Computed values

r2SCAN+U+rVV10 run on Mn4NCl5 (No. 12) finished: total magnetic moment = 0.00 μB per formula unit